CsNaTlAs (space group Imm2)
functional: r2SCAN+rVV10 shifted to the HSE06 gap
calculated absorption onset relative to the band gap: 0.15 eV
direct absorption onset at α = 10 μm⁻¹: 1.46 eV
direct absorption coefficient at 589 nm: 25 per μm
η_max of an ideal 0.5 μm thick solar cell (direct transitions only): 11.3 %